Computed values

The (11-20) surface of Ba6SrZr(BO3)6 in R-3 (ending in half a plane of Ba2O2 over Ba, from the bulk band edges) was studied in HSE06, where its CBM depth below vacuum equals -1.21 eV.
AgAuInPd in I-4m2 was studied in PBEsol, where its mean atomic volume equals 16.9 A^3/atom.
The (132) facet of CdMg2S3 in Fdd2 (CdMg2S3 termination above CdMg2S3, from the bulk band edges) was studied in HSE06, where its surface ionization energy equals 7.04 eV.
Within r2SCAN, ZrRhPdCu in F-43m is found to have a Zr 4d projected DOS at the Fermi level (states/eV per Zr atom) of 0.69, a Rh 4d projected DOS at the Fermi level (states/eV per Rh atom) of 0.32, a Pd 4d projected DOS at the Fermi level (states/eV per Pd atom) of 0.18 and a Cu 3d projected DOS at the Fermi level (states/eV per Cu atom) of 0.085.
A neutral vacancy on the Pt sublattice (V_{Pt}) in Cu3Au-type Cu3Pt (cell size N_atoms = 32) was studied in r2SCAN, where its density of states within about 0.4 eV of the Fermi energy equals 0.409 states/eV per atom.
Within LAK, a neutral Al vacancy (next to 6 Al, 2 Mo, 2 Nb and 2 Ti) in TiNbMoAl5 in P4/mmm (32-atom cell) is found to have a density of states within about 0.4 eV of the Fermi energy of 0.468 states/eV per atom.
Br5CsIn4 in I4/m was studied in vdW-DF3-opt2, where its computed band gap E_g equals 1.87 eV.
Within r2SCAN+rVV10, C20H20MnN6O10 in P-1 is found to have an energy above the hull (EAH) of 298 meV per atom, a cohesive energy (E_coh) of 4.93 eV per atom and a volumetric mass density of 1.73 g cm⁻³.
Within r2SCAN, Sr2Ir3ZnSi4 in P-4m2 is found to have a reflectance at 450 nm of 48 %, a reflectance at 550 nm of 51 %, a reflectance at 633 nm of 68 % and a reflectance at 650 nm of 69 %.
Within r2SCAN+rVV10, Ca3PSb in P21/c is found to have a mean atomic volume of 28.0 A^3/atom.
Within r2SCAN, Pd2Zn5 in P4/mbm is found to have an EFG tensor eigenvalue V_zz for Pd of -4.24 ×10²¹ V/m², a quadrupole asymmetry parameter for palladium of 0.15, a magnitude of the Pd quadrupole coupling constant of 67.7 MHz and a maximum palladium nuclear quadrupole resonance (NQR) frequency of 20.2 MHz.
Within PBEsol, Ge5Ni2Pt6Si3Sr4 in Fmm2 is found to have a mean atomic volume of 18.3 A^3/atom.
Al5AsSb4 in Imm2 (at a pressure of 0.5 GPa) was studied in DD-r2SCANH, where its computed direct gap E_g,dir equals 1.631 eV.
Within r2SCAN shifted to the HSE06 gap, scandium(III) selenide in Immm is found to have a long-wavelength index of refraction of 2.82, an ε_∞ of 7.95, a refractive index at a wavelength of 589 nm of 3.31, a long-wavelength birefringence of 0.108, a birefringence Δn at 589 nm of 0.330 and an absorption threshold for vertical transitions at α = 1 μm⁻¹ of 2.20 eV.
HfSc5 in Amm2 was studied in r2SCAN, where its second-order elastic constant C11 equals 115 GPa, its second-order elastic constant C12 equals 32.0 GPa, its second-order elastic constant C13 equals 37.7 GPa, its second-order elastic constant C22 equals 121 GPa, its second-order elastic constant C23 equals 43.8 GPa and its second-order elastic constant C33 equals 112 GPa.
Within r2SCAN+rVV10, C22H24N2O6S in P1 is found to have a mean atomic volume of 9.4 A^3/atom.
In3GaAs3Sb in Amm2 was studied in PBEsol, where its E_f equals -0.17 eV per atom.
The (100) facet of BiCaCuS3 in P21/m (Cu termination above S, from the bulk band edges) was studied in r2SCAN, where its CBM depth below vacuum equals 3.18 eV.
Within r2SCAN+rVV10 shifted to the HSE06 gap, ITeZn in C2/m is found to have a computed offset of the absorption onset above the band gap of 0.78 eV, an absorption threshold for vertical transitions at α = 10 μm⁻¹ of 3.29 eV, an optical absorption coefficient for vertical transitions at a wavelength of 589 nm of 0.039 per μm and an ideal solar cell efficiency for a 0.5 μm thick absorber with direct absorption only of 8.5 %.
Ge2PtS2Te2 in C2/m (evaluated at temperature T = 300 K) was studied in r2SCAN+rVV10, where its Λ_median of heat-carrying phonons equals 82 nm, its κ-weighted median phonon speed equals 2.0 km/s and its thermal-conductivity-weighted median phonon lifetime equals 39 ps.
Within r2SCAN, Ga3Sc4Sn in Imm2 is found to have a magnetic moment of 0.00 μ_B/atom.
Within r2SCAN, Au10Ga2Sr in Fmmm is found to have an unscreened Drude ħω_p of 4.90 eV, an unscreened plasma energy (minimum over polarisation directions) of 4.15 eV, a negative of the ratio of the real to the imaginary part of the permittivity at 633 nm of 1.0, an α_s (opaque sample) of 27 %, a visible light transmission (VLT) through a 10 nm film of 28 % and an energy width ΔE of the hyperbolic window of 0.00 eV.
Within r2SCAN, MgNa2O8P2Sr in C2/c is found to have a d_NN(P–O) of 1.52 angstrom, a d_NN(Mg–O) of 2.04 angstrom, a d_NN(Na–O) of 2.27 angstrom and a d_NN(Sr–O) of 2.57 angstrom.
Within HSE06, Li3US4 in I4/mmm is found to have a computed band gap E_g of 2.11 eV.
The (110) facet of CoU in I213 (13.2 Å thick film) was studied in HISS (remark: doubtful: it includes the strain energy of another functional's geometry), where its γ_surf equals 1.79 J m⁻².
Within r2SCAN, Fe2Ni6Rh in C2/m is found to have a shear modulus of elasticity of 96.0 GPa, an E of 251 GPa, a Poisson's ratio (μ) of 0.31, a volumetric mass density of 9.28 g cm⁻³, a bulk modulus −V(∂P/∂V) of 215 GPa and an A^U of 1.2.
C12H18O2 in P-1 was studied in r2SCAN+rVV10, where its E_f equals -0.22 eV per atom.
Within r2SCAN+U, AsCu2MnO6 in P1 is found to have a conduction-band effective mass 20° off the bc-plane normal of 0.80 m_e, an effective mass m_n* for electrons 21° away from [101] of 1.2 m_e and an electron effective mass at 23° from the normal to the ac plane of 3.6 m_e.
GaRu2Zn6 in C2/m was studied in r2SCAN, where its ρλ along the worst axis equals 44.0 ×10⁻¹⁶ Ω m².
Within WC, zinc silicon arsenide in I-42d (in the unit cell of ZnSiP2) is found to have a computed band gap E_g of 0.74 eV. Experimentally, unstrained ZnSiAs2 (chalcopyrite, I-42d) has a band gap of 1.7 eV (300 K, direct).
Cd3HgS2Te2 in P3m1 (at a pressure of 6 GPa) was studied in r2SCAN0, where its computed band gap E_g equals 1.50 eV.
BrCsH3K3 in Pmmm was studied in r2SCAN, where its ⟨ε_∞⟩ equals 2.607 and its long-wavelength index of refraction (isotropic average) equals 1.615.